Computed values

Calculations on Ir3Fe [Pm-3m, #221] with DFT-PBE (remark: not the ground state) yield a volume of the conventional unit cell of 56.02 Å³ and a number of atoms in the cell of 4.

Calculations on Re7W [Pmmm, #47] with DFT-PBEsol yield a unit cell volume of 118.2 Å³ and a number of atoms in the cell of 8.

Calculations on InTiSc2 [P4/mmm, #123] with LAK yield a conventional cell volume (Z = 1) of 90.62 Å³.

Calculations on Cu2NiIr [P4mm, #99] with SevenNet-l3i5 (machine-learned potential) yield a unit cell volume of 50.11 Å³ and a number of atoms in the cell of 4.

Calculations on Ge [P42/mnm, #136] with DFT-r2SCAN yield a unit-cell volume (12 atoms) of 311.6 Å³.

Calculations on Y3GeTe2 [I4/mmm, #139] with DFT-r2SCAN yield a conventional cell volume (Z = 2) of 340.0 Å³.

Calculations on Ti2W2Cu [Cm] with EAM (force field) (remark: doubtful: it relaxed to a cell whose proportions differ from the given one's by over 8%) yield a unit cell volume (Z = 2) of 159.2 Å³ and a volume per atom of 15.92 Å³.

Calculations on NbTa [Cmmm, #65] with DFT-r2SCAN yield a unit cell volume of 72.30 Å³ and a number of formula units Z of 2.

With PET-OMAD-S (machine-learned potential), we obtain for Ru [Im-3m] a volume of the unit cell (2 atoms) of 27.44 Å³ and a volume per atom of 13.72 Å³.

Calculations on SnAg2Na2 [P-3m1, #164] with DFT-r2SCAN yield a unit cell volume (Z = 1) of 123.5 Å³.

With HSE12s, we obtain for Co8Ru [I4/mmm] (remark: doubtful: the cell isn't fully relaxed) a cell volume (18 atoms) of 229.4 Å³.

Calculations on V2Ni2MgO8 [P21/c, #14] with PBE+U yield a cell volume V of 355.7 Å³, a number of atoms in the cell of 26 and a volume per atom of 13.68 Å³.

With LAK, we obtain for SnPb2STeSe [Imm2, #44] a cell volume V of 397.5 Å³, a number of formula units Z of 2 and a volume per atom of 33.13 Å³.

With r2SCAN+U, we obtain for In7V8SbO28 [C2] a cell volume (Z = 2) of 1196 Å³.

With DFT-PBEsol, we obtain for Y3Ni2Ag3 [P-62m] a unit cell volume (Z = 1) of 156.6 Å³.

Calculations on Pd2Ni2PtLa [Cmmm, #65] with SG4 yield a cell volume of 196.0 Å³ and a number of formula units Z of 2.

Calculations on AlTa2B2 [Pmmn, #59] with DFT-r2SCAN yield a cell volume V (Z = 2) of 119.4 Å³ and a volume per atom of 11.94 Å³.

Calculations on NiCoFe [Pnma, #62] with DFT-PBEsol yield a conventional cell volume (Z = 4) of 127.5 Å³.

Calculations on cubic TiCaO3 with DFT-r2SCAN yield a unit cell volume of 57.15 Å³ and a number of atoms in the cell of 5.

Calculations on MnO3H3 [P1, #1] with r2SCAN+U+rVV10 yield a conventional cell volume of 114.1 Å³ and a number of atoms in the cell of 14.

Calculations on ordered Cd0.8Hg0.2S0.8Se0.2 [Cm, #8] with Stillinger-Weber (force field) yield a unit cell volume (20 atoms) of 509.0 Å³.

With optB86b-vdW, we obtain for Ca4MgN [Cmcm] a unit-cell volume (Z = 4) of 664.6 Å³.

With PET-OMat-S (machine-learned potential), we obtain for TaSiC2 [P-4m2] a volume of the unit cell of 49.59 Å³, a number of formula units Z of 1 and a volume per atom of 12.40 Å³.

With SevenNet-0 (machine-learned potential), we obtain for In2Co3S2 [R-3m, #166] a unit-cell volume (hexagonal axes) of 335.7 Å³ and a number of atoms in the cell of 21.

With DFT-r2SCAN, we obtain for Al6C5 [P-3m1, #164] a unit cell volume (11 atoms) of 123.4 Å³ and a volume per atom of 11.22 Å³.

Calculations on GaAlLu2O6 [R3, #146] with DFT-PBE yield a unit-cell volume (hexagonal axes) of 332.8 Å³ and a number of formula units Z of 3.

With r2SCANh, we obtain for beta-VTeO4 [P21/c, #14] a cell volume V (Z = 4) of 323.8 Å³.

Calculations on AgNO3 [Ama2, #40] with DFT-r2SCAN yield a cell volume V (Z = 4) of 264.0 Å³.

Calculations on Al2NiRu [P4/mmm, #123] with DFT-PBEsol yield a volume of the conventional unit cell of 50.09 Å³ and a number of atoms in the cell of 4.

Calculations on 1T-ZrSe2 [P-3m1, #164] with rVV10 yield a conventional cell volume (3 atoms) of 78.10 Å³ and a volume per atom of 26.03 Å³.

Calculations on CsKPH5 [Cm] with PET-MAD-S 1.6 (machine-learned potential) yield a unit cell volume of 313.6 Å³ and a number of atoms in the cell of 16.

Calculations on beta-SnLi with DFT-r2SCAN yield a cell volume V of 506.4 Å³, a number of formula units Z of 12 and a volume per atom of 21.10 Å³.